Calculated properties

Crystal; Symmetry; System; Theory; Remark; Result
β-silicon nitride; -; C_Si–O_N pair; HSE06; "some electrons of C_Si–O_N(-3) may be the host's own; C_Si–O_N(-7) can rearrange into a lower defect; the host may rearrange around C_Si–O_N(-7); C_Si–O_N(-7) may not be converged; some electrons of C_Si–O_N(-7) may be the host's own"; "(−7/−3) defect level above the top of the valence band 5.55 eV; (−7/−3) defect level below the bottom of the conduction band 0.22 eV"
triclinic manganese molybdenum fluoride MnMo₂F₁₂; P1̄; -; r²SCAN+U+rVV10; -; "Néel temperature 8.0 K; T_MF 15 K; paramagnetic Curie–Weiss temperature -3.3 K; bandwidth of the spin-wave dispersion 6.1 meV; maximum magnon velocity v_max 0.98 km/s; minimum spin-wave velocity 0.42 km/s"
tetragonal magnesium silver gallium telluride Mg₂AgGaTe₄; I4̄2m; -; AM05; -; "elastic stiffness c33 49.51 GPa; elastic stiffness c44 17.73 GPa; Poisson's ratio (Voigt–Reuss–Hill average) 0.347; isotropic aggregate V_P 3.448 km/s; S-wave velocity of the polycrystalline material 1.670 km/s; elastic Debye temperature θ_D 175.7 K"
orthorhombic scandium magnesium boride ScMgB₄; Immm; -; r2SCAN; -; "electric field gradient V_zz at Sc 1.38 ×10²¹ V/m²; EFG asymmetry parameter η at the Sc site 0.18; absolute value of eQV_zz/h at the scandium nucleus 7.36 MHz; frequency of the uppermost Sc NQR line 1.57 MHz; electric field gradient V_zz at Mg -0.77 ×10²¹ V/m²; EFG asymmetry parameter η at the Mg site 0.24"
trigonal HfTeSe; P3m1; -; r²SCAN+rVV10; -; V/N 28.1 A^3/atom
orthorhombic cadmium tin phosphide CdSnP₁₄; Pnma; -; r2SCAN; -; "electron effective mass along [010] 0.58 m0; c-axis electron effective mass 1.8 m0; effective mass of electrons along the crystallographic a axis 4.1 m0"
monoclinic scandium titanium nitride ScTi₅N₆; C2/m; C_N defect (site 2 of 2), substituted fraction x = 1/24; PBEsol; -; DOS near E_F (about ±0.4 eV) 0.367 states/eV per atom
CaNi2Sn2; C2/m; -; r2SCAN; -; "hyperbolic window width 0.00 eV; average interband dielectric loss factor ε″ over the 800–2500 nm band 32"
tetragonal hafnium germanide Hf₂Ge; I4/mcm; -; HSE12+SOC; -; DOS near E_F (about ±0.2 eV) 0.327 states/eV per atom
CdSn2As2; R-3m; (11-20) surface, 8.1 Å film; PBEsol; -; surface energy γ 0.59 J m⁻²
rhombohedral CaFe₂Ti₂(PO₄)₆; R3; -; r²SCAN+U; -; magnetic moment per atom 0.23 Bohr magnetons per atom
monoclinic hafnium vanadium oxide HfVO₄; P2/c; -; HSE06; -; formation energy from the elements -3.10 eV atom⁻¹
tetragonal WMnAl₂ intermetallic; P4mm; -; r2SCAN; -; V/N 13.6 A^3/atom
Mg3Be2CdTe6; Cm; -; PET-OMat-S (machine-learned potential); -; V/N 30.5 A^3/atom
hexagonal PbAt₂; P6₃mc; -; r²SCAN+rVV10 shifted to the HSE06 gap; -; "calculated offset of the absorption onset above the band gap 0.39 eV; photon energy hν at the 10 per micron onset of direct absorption 2.96 eV; coefficient of direct absorption for 589 nm light 0.086 per μm; ideal PCE at 0.5 μm absorber thickness (direct transitions only) 13.1 %"
cubic Rh₂CuGa intermetallic; Fm3̄m; -; LDA+SOC; -; V/N 12.6 A^3/atom